15R-SiC (R3m) / LDA / cell volume V (hexagonal axes, 30 atoms): 307.5 Å³
rhombohedral Co₂Ru₃Si₅ (R3̄m, rhombohedral) / PBEsol / cell volume V (hexagonal axes): 352.8 Å³ / number of formula units Z: 3 / volume per atom: 11.76 Å³
rhombohedral Rh₃IrYCa (R3m, rhombohedral) / mBEEF / cell volume V (hexagonal axes, Z = 3): 313.9 Å³
tetragonal Mn₅Ca₅O₁₃ (P4/m, tetragonal) / PBEsol (remark: not the ground state) / cell volume V: 256.3 Å³ / number of atoms in the cell: 23 / volume per atom: 11.14 Å³
tetragonal MoSiC₂ (P4̄m2, tetragonal) / PBEsol / cell volume V (4 atoms): 46.49 Å³ / volume per atom: 11.62 Å³
monoclinic ordered HgS₀.₇₅Te₀.₂₅ (Pm, monoclinic) / r2SCAN / cell volume V: 226.0 Å³ / number of atoms in the cell: 8
tetragonal CoYSi₃ (I4mm, tetragonal) / r2SCAN / cell volume V (Z = 2): 154.7 Å³
orthorhombic PbK₄I₆ (Pbam, orthorhombic) / PBEsol / cell volume V (22 atoms): 889.0 Å³